Calculated properties

| Crystal | Symmetry | Method | Remark | Energy relative to the composition-weighted average of HfTaS<sub>2</sub>Se<sub>2</sub> and HfTaTe<sub>2</sub>Se<sub>2</sub> in their P2/m forms [meV atom⁻¹] |
|---|---|---|---|---|
| ordered HfTaTe<sub>0.5</sub>S<sub>1.5</sub>Se<sub>2</sub> | Cm, #8 | vdW-DF3-opt2 | doubtful: it includes the strain energy of another functional's geometry | 5.610 |